crystal, symmetry, system, theory, result
rhombohedral LuScB2O6, #148, +0.5% uniaxial deformation along [0001], r²SCAN, lowest optical phonon at the zone centre (negative if imaginary) 130.0 cm⁻¹
Na2NiH5, P4/mmm, -, r²SCAN, interband ε2 (0.5 eV) 0.00; interband ε2 (0.75 eV) 0.00; interband ε2 (1 eV) 0.00; interband ε2 (1.25 eV) 0.00; interband ε2 (1.5 eV) 0.00; interband ε2 (2 eV) 0.02
orthorhombic In3PTe3, #31, -, r²SCAN, computed band gap 0.20 eV
triclinic AgCr(PO4)2, #2, 600 K, r2SCAN+U, median speed (heat carriers along the worst direction) 1.6 km/s; median lifetime (heat carriers along the worst direction) 2.8 ps